Task: estimate the PET-OMAD-S (machine-learned potential) result for ZrTaC2 in P4/mmm.
Answer: conventional cell volume 46.82 Å³, number of formula units Z 1 and volume per atom 11.70 Å³

Q: What does PET-MAD-S 1.6 (machine-learned potential) give for rhombohedral CdZrN2 in R-3m, No. 166?
A: The unit cell volume (hexagonal axes) is 153.1 Å³ and the number of formula units Z is 3.